## ScAl2Ga6 (space group No. 191)
r²SCAN results
unit-cell volume: 154.7 Å³
number of formula units Z: 1
volume per atom: 17.19 Å³

## Ta2S (space group P63/mmc)
optB86b-vdW results
unit-cell volume (Z = 2): 98.34 Å³
volume per atom: 16.39 Å³

## Cr5Ge3 (space group No. 140)
HSE results
unit-cell volume: 505.0 Å³
number of formula units Z: 4
volume per atom: 15.78 Å³

## Gd2TiO5 (space group No. 62)
r2SCAN+rVV10 results
unit-cell volume (32 atoms): 440.6 Å³

## VWSi4 (space group C2/m)
PET-OMAD-S (machine-learned potential) results
unit-cell volume (Z = 2): 155.5 Å³
volume per atom: 12.96 Å³

## Ba4ZrTiSn2O12 (space group I4/mmm)
rigid-ion Morse (force field) results
unit-cell volume: 555.3 Å³
number of formula units Z: 2
volume per atom: 13.88 Å³

## NaAlO2 (space group No. 122)
r²SCAN results
unit-cell volume (16 atoms): 193.6 Å³

## SiSb3 (space group No. 166)
SCAN+rVV10 results
unit-cell volume (hexagonal axes, Z = 6): 647.9 Å³
volume per atom: 27.00 Å³